Simulation summary

Calculations on AlBP2 [P-4m2] (-2.25% biaxial strain in the (110) plane) with GGA-PBE yield a frequency of the lowest Γ-point optical mode (negative values denote imaginary frequencies) of 181.9 cm⁻¹. Calculations on Ba3La9AsSe15 [R3] with r2SCAN, of the electrons alone, at long wavelengths yield a double refraction of 0.006 and a refr. index of 2.841. With Boltzmann equation in PET-MAD, on a structure that the potential relaxed and DFT didn't, we obtain for sodium zinc nickel oxide (Na2ZnNi2O6) [C2/m] (temperature: 300) a mean lattice thermal conductivity κL at 300 K (BTE, machine learning potential) of 8.23 W/m·K, a highest principal lattice thermal conductivity at 300 K from the Peierls–Boltzmann equation with a machine-learned force field of 10.75 W/m·K, a κL along the lowest-κ direction at 300 K (MLIP, BTE) of 3.76 W/m·K, a lattice thermal conductivity anisotropy ratio κ_max/κ_min at 300 K (BTE, machine-learned potential) of 2.86, a mean phonon thermal conductivity κph at 300 K for isotopically pure material (Boltzmann transport, machine-learned force field) of 8.36 W/m·K and an average phonon linewidth-to-frequency ratio at 300 K from the Boltzmann transport equation with a machine-learned interatomic potential of 1.5 %. Calculations on Ba2OsO6 [Fm-3m] with GGA-PBE yield a crystallographic density Dx of 6.53 g/cm³, an energy relative to competing phases of -60 meV/atom and a cohesive energy of the solid of 5.35 eV atom⁻¹. Calculations on the neutral B vacancy in nickel boride (Ni2B) [I4/mcm] (24-atom cell, Ni-rich) with MACE-MPA-0 (machine-learned potential) yield a defect formation energy of 0.29 eV. Calculations on zincblende ZnS (-2.4% uniaxial strain along [111], other dimensions held) with PBE+D3(BJ) yield an elastic strain energy of 4.249 meV/atom and a σ (uniaxial, tension positive) of -3.008 GPa. Calculations on Mg3SbN [Pm-3m] with diffusion Monte Carlo on cohesion (with LDA's fixed nodes, against r2SCAN+rVV10) yield a ΔE_coh (DMC − DFT) of -0.28 eV atom⁻¹. Calculations on NaBaSb [P63/mmc] with r2SCAN+rVV10, averaged at 300 K yield an average hole effective mass of 0.251 m_0. With r²SCAN, we obtain for the Lu-Tl compound LuTl [Pm-3m] a volume of 25.5 A^3/atom. Calculations on Sn4SSeTe6 [Pm] (on the lattice of Mo4SSeTe6) with WC yield a D(E) averaged from about 0.4 eV below to about 0.4 eV above EF of 0.526 states/eV per atom. With LDA, we obtain for the Ca-Cu compound CaCu5 [P6/mmm] (on the lattice of SrCu5) a frequency of the lowest Γ-point optical mode (negative values denote imaginary frequencies) of 98.01 cm⁻¹. Calculations on antifluorite Na2Se [Fm-3m] (at 1 GPa) with PBEsol+SOC yield a hole conductivity effective mass (directional harmonic mean) of 0.697 m_0. Calculations on Pd [Fm-3m] (at 5 GPa) with GGA-PBEsol yield a λe-ph of 0.329 and an electron MFP at 300 K of 8.115 nm. Calculations on potassium thallium indium telluride (K2TlInTe4) [I-42m] with r2SCAN+rVV10 yield a crystallographic density Dx of 5.52 g/cm³, an energy relative to competing phases of 4 meV/atom and a cohesive energy of the solid of 2.88 eV atom⁻¹. Calculations on beryllium cobalt iron oxide (Be3CoFe8O16) [P-4m2] with PBE+U yield a volume of 9.9 A^3/atom. With HSE, we obtain for potassium gold molybdenum oxide (KAuMoO4) [C2/c] a computed VBM–CBM gap of 3.65 eV.